Crystal  Symmetry  Method  Result
Mo3Cu  Immm  r²SCAN  calculated density 9.847 g/cc; mean nearest-neighbour (NN) spacing 2.626 Å; cell length a 3.270 Å; b-axis length 4.277 Å; lattice parameter c 8.474 Å; mean distance between the copper site and the 14 closest atoms 2.864 Å
amorphous Ge21Sb14Se48.1Te16.9  -  a learned potential  mass density (ρ) 4.708 g/cc; number density (ρN) 30.867 atoms/nm³